Calculated properties

B8 MgTe(11-20), t_film = 6.3 Å; HSE12s; surface EA 4.36 eV
GeAsSe (C2/m), sheet, 1 layer; rVV10; surface EA 4.47 eV
AgBi2S3Cl (P21/m), (010) surface, 4.0 Å film; DFT (LDA); surface EA 4.07 eV
lithium niobium oxide (LiNb3O8) (No. 14), (10-1) slab, outermost layer 4 O, subsurface Nb, from the bulk band edges; hybrid DFT (HSE06); surface EA 4.46 eV
Zn2BO4H(10-1) (No. 4), outermost layer OH, subsurface Zn, from the bulk band edges; DFT (r2SCAN); surface EA 2.05 eV
chalcopyrite GaCuSe2(101), outermost layer Cu, subsurface Se and Cu, from the bulk band edges; hybrid DFT (HSE06); surface EA 4.19 eV [lab value: GaCuSe2 (I-42d): surface electron affinity 4 eV]
calcium tin fluoride (CaSn2F6) (No. 2), (010) slab, outermost layer F, subsurface SnF, from the bulk band edges; r2SCAN+rVV10; surface EA 2.57 eV
sodium iron oxide (Na4Fe2O5) (No. 14), (10-2) slab, outermost layer O, subsurface Na2FeO, from the bulk band edges; hybrid DFT (HSE06); surface EA 1.43 eV
lithium oxide (Li2O) (No. 136), (001) slab, t_film = 9.2 Å; DFT-PBEsol; surface EA 1.80 eV
V3AsTe3(21-31) (No. 176), outermost layer V, subsurface Te, from the bulk band edges; DFT (r2SCAN); surface EA 4.64 eV
La2NiO3F2 (Cccm), (110) surface, ending in La over F, from the bulk band edges; r2SCAN+U; surface EA 0.12 eV
RbMnVCl6 (P312), (11-20) surface, 6.3 Å film; DFT (r2SCAN); surface EA 5.13 eV